formula	symmetry	theory	⟨ε2^inter⟩ (800–2500 nm)
intermetallic Co₂MnIn	P4/mmm, No. 123	r²SCAN	31
dysprosium rhenium boride DyReB₄	Pbam, No. 55	r²SCAN	21
Ti₂GeC	R3̄m, No. 166	r²SCAN	26
intermetallic Ni₆ZnAl₈	R3̄, No. 148	r²SCAN	18
barium tin antimonide Ba₂Sn₃Sb	Fmmm, No. 69	r²SCAN	26
Ca3RhGe3	Cmcm	r²SCAN	16
scandium manganese ruthenium silicide ScMnRuSi₂	I4̄m2, No. 119	r²SCAN	25
intermetallic AgAu₆Al₂	Amm2, No. 38	r²SCAN	53